First-principles data

According to r²SCAN, Cs8Co3FeW3ReN14 [P1] has a V/N of 21 Å³ per atom.

According to r²SCAN+D3(BJ), a neutral Li interstitial in Hf2ZrNb2S10 [P3m1] (45-atom cell) has a density of states within about 0.4 eV of the Fermi energy of 0.366 states/eV per atom.

According to r²SCAN, CsPdP2O7 [C2] has a distance between the nearest phosphorus and oxygen atoms of 1.51 angstrom, a distance between the nearest palladium and oxygen atoms of 2.02 angstrom and a distance between the nearest cesium and oxygen atoms of 3.14 angstrom.

According to r²SCAN, Chevrel-phase BaMo6S8 has a N(EF) of 0.22 per eV per atom.

At the r²SCAN level, HfFeCo [Imma] shows an average vacancy-set energy of 2.37 eV.

According to r²SCAN, Pd6FeAl2 [Fmmm] has a V/N of 14 Å³ per atom.

According to r²SCAN+U, Co3O5F [P2/m] has an average Bader charge of Co of 1.67 e, an average Bader charge of O of -0.87 e and an average Bader charge of F of -0.67 e.

According to HSE, YZn3Cu2 [Cmmm] has a V/N of 16 Å³ per atom.

According to r²SCAN, a neutral chromium vacancy in MgMnCr4Se8 [F-43m] (cell size N_atoms = 28) has an average outward displacement of the defect's nearest neighbors of 0.088 angstrom and a maximum host-atom displacement of 0.122 angstrom.

According to r²SCAN, BaIrAsF [P4/nmm] has a real part of the dielectric constant at a wavelength of 633 nm of 7.4 and an imaginary dielectric function ε2(633 nm) of 4.0.

According to r²SCAN + spin-orbit coupling, electrons as charge carriers in GeB3 [Imma] has a highest power factor normalised by the relaxation time at 300 K of 11 ×10¹⁰ W/(m K² s), a highest power factor normalised by the relaxation time at 600 K of 22 ×10¹⁰ W/(m K² s) and a highest power factor normalised by the relaxation time at 900 K of 32 ×10¹⁰ W/(m K² s).

According to r²SCAN+rVV10, La9InTe14 [P1] has a V/N of 37 Å³ per atom.

At the r²SCAN level, TaIrGa [P-62m] shows a modulus of rigidity of 110 GPa, a Young modulus of 287 GPa, a lateral contraction ratio ν of 0.30, a theoretical density of 15.9 g/cc, a bulk modulus under hydrostatic loading of 241 GPa and a universal anisotropy index A^U of 0.06.

At the r²SCAN+rVV10 level, NaYUS4 [Imma] shows a distance between the nearest uranium and sulfur atoms of 2.70 angstrom, a distance between the nearest sodium and sulfur atoms of 2.72 angstrom and a distance between the nearest yttrium and sulfur atoms of 2.74 angstrom.

According to r²SCAN, V3Ir5 [Amm2] has an elastic constant C44 of 154 GPa, an elastic constant C55 of 140 GPa and an elastic constant C66 of 151 GPa.

At the GGA-PBEsol level, NaIrS2 [R3m] shows a wavenumber of the lowest-lying optical phonon at the Brillouin zone centre (negative if imaginary) of 107.2 cm-1.

At the r²SCAN level, SrNi9Zn4 [I4/mcm] shows an average Bader charge of Sr of 1.40 e, an average Bader charge of Ni of -0.23 e and an average Bader charge of Zn of 0.17 e.

At the r²SCAN level, Ti2TaZn [P4/mmm] shows a N(EF) with SOC of 0.70 per eV per atom and a SOC-corrected cohesive energy of 4.67 eV atom⁻¹.

According to HISS, Nb3Rh [Fm-3m] (remark: without LO-TO splitting) has a highest phonon wavenumber at q = 0 (without LO–TO splitting) of 246 cm-1.

At the r²SCAN shifted to the HSE06 gap level, NaBiCrMoO8 [I-4] shows a photon energy at which the direct absorption coefficient reaches 1 μm⁻¹ of 3.15 eV, a computed energy difference ΔE (absorption onset minus band gap) of 0.15 eV, a photon energy at which the direct absorption coefficient reaches 10 μm⁻¹ of 3.18 eV, an absorption coefficient at 589 nm from direct transitions of 0.00 per μm and a photovoltaic efficiency limit of a 0.5 μm film from direct optical transitions of 2.9 %.

According to r²SCAN+rVV10 with HSE06 band edges, a lanthanum substitutional on barium in BaMg2Sb2 [P-3m1] (growth conditions most conducive to defect formation) has a formation energy in the +1 charge state with the Fermi level at the valence band maximum of -1.02 eV and a formation energy in the 0 charge state with the Fermi level at the valence band maximum of 0.32 eV.

According to MGGAC, RbCdAs [P4/nmm] (using the KCdAs cell parameters) has a computed band gap of 1.3 eV.

According to r²SCAN+rVV10, ordered Cs1.5Na0.5Te [Ibam] has an effective mass of electrons of 0.31 mₑ.

At the r²SCAN level, CaMgNi2Ge2 [P-3m1] shows an average Bader volume per Ca atom of 14.3 Å^3, an average Bader volume per Mg atom of 5.2 Å^3, an average Bader volume per Ni atom of 17.2 Å^3 and an average Bader volume per Ge atom of 24.0 Å^3.